Computed values

PBE0@PBE gives GeSi3 [P3m1] (uniaxial [0001] strain of -0.8%) a theoretical band gap of 1.55 eV.